| formula | space group | case | measured | theory | remark | result |
|---|---|---|---|---|---|---|
| zircon-type HfSiO4 | - | complex of a B substitutional on Si and a Ti substitutional on Hf (B_Si–Ti_Hf) | - | HSE | - | net spin moment (charge 0) 1 μB; net spin moment (charge -1) 0 μB; net spin moment (charge -2) 1 μB; net spin moment (charge -3) 2 μB |
| AuPS2 | Pm | - | - | r²SCAN+rVV10 and r²SCAN | signs depend on the cell's orientation | piezoelectric stress coefficient (e11) 0.12 C/m²; piezoelectric stress coefficient (e12) -0.11 C/m²; piezoelectric stress coefficient (e13) -0.03 C/m²; piezoelectric stress coefficient (e15) 0.09 C/m²; piezoelectric stress coefficient (e24) 0.00 C/m²; piezoelectric stress coefficient (e26) 0.33 C/m² |
| Mg3Ni4P4 | Immm | - | - | r²SCAN | - | electrons per atom (filled shells, Ni 3d) 8.9; band centre from the Fermi level (filled shells, Ni 3d) -2.45 eV; electrons per atom (filled shells, P 3p) 4.3; band centre from the Fermi level (filled shells, P 3p) -4.84 eV |
| Zn2SnO4 | C2/m | - | - | HSE | - | theoretical band gap 3.01 eV |
| AgAuIn2 | P-3m1 | - | - | rSCAN | - | volume 22.7 Å³ per atom |
| RhC6N6H3 | P-31m | +2.4% biaxial strain in the (0001) plane | - | r²SCAN | doubtful: the result may have an error that comes from the set-up or the analysis | mean electron mass 2.14 electron masses |
| AlNi | C2/m | +1.5% biaxial strain in the (001) plane | unstrained AlNi (Pm-3m): density = 5.86 g/cm³ | r²SCAN | - | lattice constant a 11.70 Å; lattice constant b 4.009 Å; lattice constant c 6.576 Å; density 5.523 g/cm³; mean distance to the nearest neighbour 2.405 Å; shortest distance from Ni to its first shell of neighbours 2.383 Å |
| MoSe2(0001) [P63/mmc]/MgAl2C2(0001) [P-3m1] junction | - | - | - | r²SCAN+rVV10 | - | work of separation 0.73 J/m²; shortest distance across 2.68 Å; interface dipole 0.45 eV |
| Rb3Ge2TaO8 | P-3m1 | - | - | r²SCAN | - | mean electron mass 0.88 electron masses |
| Ba2Ca(PO4)2 | C2/m | hole-type charge carriers | - | HSE06+SOC | The holes are so heavy that they may hop rather than move in bands, which the calculation assumes | highest power factor over relaxation time (300 K) 11 ×10¹⁰ W/(m K² s); highest power factor over relaxation time (600 K) 14 ×10¹⁰ W/(m K² s); highest power factor over relaxation time (900 K) 15 ×10¹⁰ W/(m K² s) |
| K2TeO3 | P-3 | Nb substitutional on Te (Nb_Te) | - | r²SCAN with HSE06 band edges | - | emission width at 300 K (hole capture at charge 0) 0.93 eV |
| Sm4HoN5 | I4 | - | - | r²SCAN shifted to the HSE06 gap | - | refractive index at long wavelengths 3.33; electronic permittivity 11.1; refractive index at 589 nm 2.82; birefringence at long wavelengths 0.145; birefringence at 589 nm 0.042; onset of direct absorption at 1 per μm 0.97 eV |
| Au2ZnIn | Pmmn | - | - | r²SCAN | - | theoretical band gap with spin-orbit coupling 0.00 eV |
| Cu2HgGeTeS3 | Cm | - | - | r²SCAN+SOC | The undoped crystal's own electrons and holes change the coefficient by 10 μV/K or more up to 10¹⁸ per cm³ at 300 K, up to 10¹⁹ at 600 K and up to 10²⁰ at 900 K, and the second set's often at heavier doping and lower temperature too. Those values, of which some even have their sign reversed, hang on the gap, and on giving electrons and holes the same relaxation time. r2SCAN usually makes a gap too narrow. HSE06 gives these bands a gap of 0.80 eV | undoped conductivity over relaxation time (300 K) 0.038 ×10¹⁸ per Ω m s; undoped conductivity over relaxation time (600 K) 0.64 ×10¹⁸ per Ω m s; undoped conductivity over relaxation time (900 K) 2.2 ×10¹⁸ per Ω m s |
| Cs2MoO2S2 | C2/c | - | - | r²SCAN+rVV10 | - | electrons per atom (filled shells, S 3p) 4.8; band centre from the valence band top (filled shells, S 3p) -1.27 eV |
| Ti3Ta3C4Si2 | P-3m1 | neutral C-site vacancy (V_C) (site 2 of 2), 48-atom cell | - | PBEsol+DMFT | - | largest lasting moment of a d shell in the paramagnet 0.132 μB; largest instantaneous moment of a d shell 1.591 μB |
| MnCo2 | Cmcm | - | - | r²SCAN | - | elastic constant (C11) 277 GPa; elastic constant (C12) 128 GPa; elastic constant (C13) 125 GPa; elastic constant (C22) 337 GPa; elastic constant (C23) 50.8 GPa; elastic constant (C33) 359 GPa |
| SmAu2Sn | Fm-3m | - | - | r²SCAN | - | energy of formation -0.72 eV per atom |
| CaCuNiF6 | P42nm | - | - | r²SCAN+U | - | largest spin moment within a sphere 1.74 μB; mean spin splitting in the top 1 eV of filled states 0.035 eV; mean spin splitting in the bottom 1 eV of empty states 0.053 eV; best other order less best altermagnet 0.3 meV per magnetic atom |
| TaTiSi | P4/nbm | 2 + 2 superlattice | - | PET-MAD-S 1.6 (machine-learned potential) | - | bulk modulus 151 GPa |
| C8H5ClN4 | P-1 | - | - | r²SCAN+rVV10 | - | energy above hull 319 meV/atom; cohesive energy 5.17 eV/atom; density 1.64 g/cm³ |
| TiSe | P63/mmc | - | a = 3.56, c = 6.22 Å (NiAs type (B8)) | GGA-PBEsol | - | lattice constant a 3.357 Å; lattice constant c 6.755 Å; density 6.388 g/cm³; mean distance to the nearest neighbour 2.571 Å |
| SrCaNBr | R3m | - | - | BLYP+D3(BJ) | - | mean electron mass 0.59 electron masses |
| Li3FeO2F2 | P2/c | - | - | r²SCAN+U | - | theoretical least direct gap 2.56 eV |
| PdSnSe4 | P2/m | - | - | r²SCAN+rVV10 | - | elastic constant (C11) 26.9 GPa; elastic constant (C12) 25.0 GPa; elastic constant (C13) 27.7 GPa; elastic constant (C22) 130 GPa; elastic constant (C23) 38.5 GPa; elastic constant (C33) 135 GPa |
| chalcopyrite CuInS2 | I-42d | - | - | r²SCAN | - | band edge's slope at 300 K (valence edge at a fixed lattice) -0.03 meV/K; band edge's zero point shift (valence edge at a fixed lattice) 14 meV; band edge's shift at 300 K (valence edge at a fixed lattice) 4 meV |
| Sn5Te6 | C2/m | - | - | r²SCAN | - | volume 33.0 Å³ per atom |
| Zr6CoPt2 | Amm2 | - | - | r²SCAN | - | interband ε2 (3 eV) 16; interband ε2 (5 eV) 11 |
| Ti7VN8 | Fm-3m | - | - | r²SCAN | - | highest mode slope 3.1 cm-1/GPa; highest mode Gruneisen parameter 1.47; least Gruneisen parameter of modes from 50 cm-1 1.07; bulk modulus 288 GPa |
| CdRhF6 | R-3 | neutral Rh-site vacancy (V_Rh), 32-atom cell | - | DFT-LDA | - | net spin moment of the cell 7 μB; largest spin moment on one atom 0.922 μB |
| CaSe(100) [Fm-3m]/AlN(10-10) [P63mc] junction | - | - | - | r²SCAN+rVV10 | - | work of separation 0.815 J/m²; shortest distance across 2.42 Å; interface dipole -0.850 eV |
| TaRh2Zn | I4/mmm | - | - | r²SCAN | - | states at the Fermi level 0.28 per eV per atom |